First-principles data

| Formula | Symmetry | Functional | Remark | Conventional cell volume (Z = 1) [Å³] |
|---|---|---|---|---|
| CrFeIr2 | Pmmm | DFT-PBEsol | doubtful: it relaxed to a cell whose proportions differ from the given one's by over 8% | 50.71 |